r2SCAN meta-GGA run on HfBeSi (space group P63/mmc) finished: calculated density = 8.52 g/cm3, E_compound − E_competing phases = -89 meV per atom, E_coh = 5.63 eV atom⁻¹, DOS at EF = 0.12 per eV per atom